DFT results

With r2SCAN meta-GGA, we obtain for ordered Rb<sub>2</sub>S<sub>0.5</sub>Te<sub>0.5</sub> [R-3m] (remark: doubtful) a harmonic mean of the directional hole effective masses of 2.679 m₀.

Calculations on B<sub>4</sub>AlSb<sub>3</sub>As<sub>2</sub> [Imm2] (uniaxial [001] strain of +1.5%) with WC yield an electronic DOS in a window of about ±0.2 eV centered on the Fermi energy of 0.071 states/eV per atom.

With r2SCAN meta-GGA, we obtain for Zr<sub>5</sub>NiZn<sub>4</sub> [P4/mmm] (remark: metallic, and in good metals electrons carry most of the heat) a Pugh's ratio B/G of 2.73, a longitudinal acoustic velocity of 4.92 km/s, a transverse acoustic velocity of 2.44 km/s, an average sound speed v<sub>avg</sub> of 2.74 km/s, a Debye temperature of 312 K and an amorphous limit of the lattice thermal conductivity of 0.80 W/(m·K).

Calculations on BaSbBi [Cmmm] (P = 4.5 GPa) with DFT (PBEsol) (remark: without LO-TO splitting) yield a highest-frequency Γ mode without LO–TO splitting of 142 cm-1.